[PBE] GdPd₃ (space group No. 221) (remark: in its own antiferromagnetic order): total magnetic moment per formula unit = 0.00 μB
[r2SCAN+U] FeReF6 (space group P-1): total magnetic moment per formula unit = 1.00 μB
[PBEsol] Zr₉TiIn₂ (space group No. 47): total magnetic moment per formula unit = 0.00 μB
[r2SCAN+U] Ni₆Fe₁₀O₂₁ (space group No. 147): total magnetic moment per formula unit = 0.00 μB
[PBEsol+SOC] Mn₂RhAuSb₂ (space group No. 115) (remark: another spin order may be lower): total magnetic moment per formula unit = 8.04 μB
[PBE] CsNi₄S₄ (space group No. 65): total magnetic moment per formula unit = 0.00 μB
[HSEsol] B1 BaTe: total magnetic moment per formula unit = 0.00 μB
[r2SCAN] Ti2Ni3P3 (space group Pnma): total magnetic moment per formula unit = 0.00 μB
[PBEsol] SrBi₂Sb (space group No. 123): total magnetic moment per formula unit = 0.00 μB
[r2SCAN+rVV10] Ti8ON3 (space group C2/m): total magnetic moment per formula unit = 0.00 μB
[r2SCAN+U] MnVO4 (space group Imma): total magnetic moment per formula unit = 0.00 μB
[r2SCAN+U] RbGaCrF₄ (space group No. 8): total magnetic moment per formula unit = 0.00 μB
[r2SCAN] MgIn₄Sn₂Te₅I₄ (space group No. 156): total magnetic moment per formula unit = 0.00 μB
[r2SCAN] Ba₈Ti₃Ta₄O₂₄ (space group No. 164): total magnetic moment per formula unit = 0.00 μB
[r2SCAN+U+rVV10] MnSbS₂Br (space group No. 12): total magnetic moment per formula unit = 0.00 μB
[HSEsol] Li₂InAlTe₄ (space group No. 82): total magnetic moment per formula unit = 0.00 μB
[r2SCAN] BaAl₂ (space group No. 74): total magnetic moment per formula unit = 0.00 μB
[r2SCAN+rVV10] PbPo (space group No. 194): total magnetic moment per formula unit = 0.00 μB
[r2SCAN] Tb₄PtGa₁₂ (space group No. 229) (remark: 4f moments left out): total magnetic moment per formula unit = 0.00 μB
[r2SCAN+rVV10] RhReAs₂Te₂ (space group No. 4): total magnetic moment per formula unit = 0.00 μB
[r2SCAN+rVV10] ThRhPd₂ (space group No. 123): total magnetic moment per formula unit = 0.00 μB
[PBE] IrCo₂ (space group No. 164) (remark: not the ground state): total magnetic moment per formula unit = 3.40 μB
[r2SCAN] LiMgPdSi (space group No. 216): total magnetic moment per formula unit = 0.00 μB
[RPBE] BaMnPb₂ (space group No. 139): total magnetic moment per formula unit = 0.00 μB
[r2SCAN] Ni₃In₂Pb (space group No. 191): total magnetic moment per formula unit = 0.00 μB
[r2SCAN] LaYAu (space group No. 62): total magnetic moment per formula unit = 0.00 μB
[r2SCAN] spinel CdCr2O4 (space group Fd-3m) (remark: in its own antiferromagnetic order): total magnetic moment per formula unit = 0.00 μB
[HSE06] Fe₃GaO₆ (space group No. 146): total magnetic moment per formula unit = 5.0 μB
[HSEsol] NaFeAsO₄ (space group No. 62) (remark: not the ground state): total magnetic moment per formula unit = 4.00 μB
[r2SCAN+U] Nb2VO5 (space group P21): total magnetic moment per formula unit = 0.00 μB
[optB86b-vdW] PtNiF₂ (space group No. 166): total magnetic moment per formula unit = 2.02 μB
[optB86b-vdW] Nb₄VN₅ (space group No. 139) (remark: another spin order may be lower): total magnetic moment per formula unit = 1.03 μB